Calculations on CoGaS3 [Cmc21] with r2SCAN+rVV10 yield a unit cell volume of 410.4 Å³, a number of atoms in the cell of 20 and a volume per atom of 20.52 Å³. Calculations on Sr2PtAl3 [P6_3/mmc] with r²SCAN yield a unit cell volume (12 atoms) of 265.0 Å³ and a volume per atom of 22.08 Å³. With PET-OMat-S (machine-learned potential), we obtain for TiW [Imma] a unit cell volume (Z = 4) of 131.0 Å³ and a volume per atom of 16.37 Å³. Calculations on La2PSb [R-3m] with rev-vdW-DF2 yield a unit cell volume (hexagonal axes) of 372.8 Å³ and a number of formula units Z of 3. Calculations on Hf3Ru2Cu [P4/mmm] with SOGGA yield a unit cell volume of 97.94 Å³ and a number of formula units Z of 1. Calculations on PdNiCuSn [Pmmm] with optB86b-vdW yield a unit cell volume of 57.27 Å³ and a number of formula units Z of 1. Calculations on TlGaS2 (thallium gallium disulfide) [P-6m2] with r2SCAN+D3(BJ) yield a unit cell volume (8 atoms) of 195.4 Å³ and a volume per atom of 24.42 Å³. With SG4, we obtain for ZrHfAg [P4/nmm] a unit cell volume of 121.0 Å³ and a number of formula units Z of 2. With PET-OMat-S (machine-learned potential), we obtain for Mo2WO9 [P-3m1] a unit cell volume of 168.5 Å³ and a number of formula units Z of 1. With PBEsol, we obtain for CdHg4Se2STe2 [Cm] a unit cell volume of 602.3 Å³ and a number of formula units Z of 2. Calculations on FeTiF6 [Immm] with r2SCAN+U yield a unit cell volume (Z = 2) of 242.4 Å³. With PET-OMat-S (machine-learned potential), we obtain for Ta2Nb2Ru5Co [P-1] a unit cell volume of 306.5 Å³, a number of atoms in the cell of 20 and a volume per atom of 15.32 Å³. Calculations on SrAs3 (strontium triarsenide) [C2/m] with r²SCAN yield a unit cell volume (16 atoms) of 415.7 Å³. Calculations on HfTi3Ga2Si4 [Cm] with PET-MAD-S 1.6 (machine-learned potential) yield a unit cell volume of 311.1 Å³ and a number of atoms in the cell of 20. Calculations on NaIn(TeO3)2 [Pbca] with r²SCAN yield a unit cell volume of 1210 Å³, a number of atoms in the cell of 80 and a volume per atom of 15.12 Å³. With BEEF-vdW, we obtain for PdSn4 [Ccce] a unit cell volume of 514.5 Å³ and a number of formula units Z of 4.